| Crystal | Symmetry | Functional | Volume [Å³ per atom] |
|---|---|---|---|
| lanthanum cerium aluminum bromide La2CeAlBr3 | P4/mmm | r2SCAN+rVV10 | 32.9 |